Within r2SCAN, tetragonal lanthanum titanium rhodium silicide (La$_2$TiRh$_4$Si$_3$) in P-4m2 is found to have a D(E$_F$) of 0.51 per eV per atom.
cubic magnesium nickel boride (Mg$_3$Ni$_{20}$B$_6$) in Fm-3m was studied in r2SCAN, where its D(E$_F$) equals 0.46 per eV per atom.
Within r2SCAN, orthorhombic Ca-Mg-Zn compound Ca$_6$MgZn$_5$ in Cmmm is found to have a D(E$_F$) of 0.62 per eV per atom.
Within r2SCAN, Sc6Zr2O in C2/m is found to have a D(E$_F$) of 1.09 per eV per atom.
Within r2SCAN, Ca3Ru4Sn4 in I-43m is found to have a D(E$_F$) of 0.66 per eV per atom.
Within r2SCAN, tetragonal cesium barium manganese hydride (CsBa$_2$Mn$_2$H$_{11}$) in I4/mmm is found to have a D(E$_F$) of 0.091 per eV per atom.
MgGa2Al6 in C2/m was studied in r2SCAN, where its D(E$_F$) equals 0.35 per eV per atom.
Within r2SCAN, orthorhombic magnesium iridium boride (Mg$_6$Ir$_{11}$B$_5$) in Pmm2 is found to have a D(E$_F$) of 0.25 per eV per atom.
tetragonal barium iridium nitride (Ba$_2$IrN) in P4/mmm was studied in r2SCAN+rVV10, where its D(E$_F$) equals 0.75 per eV per atom.
Within r2SCAN, tetragonal V-Ru compound V$_8$Ru in I4/mmm is found to have a D(E$_F$) of 1.28 per eV per atom.
rhombohedral scandium titanium sulfide (ScTi$_4$S$_8$) in R-3m was studied in r2SCAN, where its D(E$_F$) equals 0.49 per eV per atom.
Within r2SCAN+U, orthorhombic strontium lanthanum manganese oxide (SrLaMnO$_4$) in Cmcm is found to have a D(E$_F$) of 0.14 per eV per atom.
orthorhombic actinium iridium bromide (Ac$_4$IrBr$_5$) in Immm was studied in r2SCAN+rVV10, where its D(E$_F$) equals 0.39 per eV per atom.
hexagonal lanthanum rhodium silicide (LaRh$_3$Si$_2$) in P6/mmm was studied in r2SCAN, where its D(E$_F$) equals 0.23 per eV per atom.
Within r2SCAN, Sc3RhPtGa3Ge in P-6 is found to have a D(E$_F$) of 0.41 per eV per atom.
Within r2SCAN, VCoPt14 in P4/mmm is found to have a D(E$_F$) of 1.16 per eV per atom.
Within r2SCAN, tetragonal Cu-Au-Ga compound CuAu$_6$Ga in I4/mmm is found to have a D(E$_F$) of 0.25 per eV per atom.
Within r2SCAN, La2Pd3InGe4 in P-4m2 is found to have a D(E$_F$) of 0.34 per eV per atom.
Within r2SCAN, orthorhombic copper tin arsenide (CuSnAs$_2$) in Pmn2$_1$ is found to have a D(E$_F$) of 0.44 per eV per atom.
Within r2SCAN, orthorhombic praseodymium magnesium nickel hydride (PrMgNi$_4$H$_4$) in Pmn2$_1$ is found to have a D(E$_F$) of 0.20 per eV per atom.
YMg2Au4Zn in R-3m was studied in r2SCAN, where its D(E$_F$) equals 0.41 per eV per atom.
orthorhombic Mg-Ag-Ga compound Mg$_5$AgGa$_6$ in Immm was studied in r2SCAN, where its D(E$_F$) equals 0.32 per eV per atom.
CaAu8Sn2 in Immm was studied in r2SCAN, where its D(E$_F$) equals 0.30 per eV per atom.
hexagonal platinum gallium boride (Pt$_9$Ga$_3$B$_4$) in P-62c was studied in r2SCAN, where its D(E$_F$) equals 0.28 per eV per atom.
tetragonal La-Al-Sn compound LaAlSn$_2$ in P4/mmm was studied in r2SCAN, where its D(E$_F$) equals 0.43 per eV per atom.
Within r2SCAN+rVV10, orthorhombic Ba$_6$PSe$_4$ in Cmcm is found to have a D(E$_F$) of 0.21 per eV per atom.
orthorhombic molybdenum cobalt boride (MoCo$_2$B$_4$) in Immm was studied in r2SCAN, where its D(E$_F$) equals 0.26 per eV per atom.
Within r2SCAN, monoclinic Sc-Ag-In compound Sc$_4$AgIn in C2/m is found to have a D(E$_F$) of 0.48 per eV per atom.
Within r2SCAN, tetragonal Mg-Pd-Au compound MgPd$_4$Au$_3$ in I4/mmm is found to have a D(E$_F$) of 0.35 per eV per atom.
tetragonal Au-In-Sn compound Au$_6$InSn in P4/mmm was studied in r2SCAN, where its D(E$_F$) equals 0.29 per eV per atom.
monoclinic yttrium zirconium aluminum carbide (Y$_2$Zr$_4$Al$_3$C$_3$) in C2/c was studied in r2SCAN, where its D(E$_F$) equals 0.36 per eV per atom.
Within r2SCAN+U, trigonal neptunium americium oxide (Np$_2$AmO$_6$) in P-3m1 is found to have a D(E$_F$) of 0.26 per eV per atom.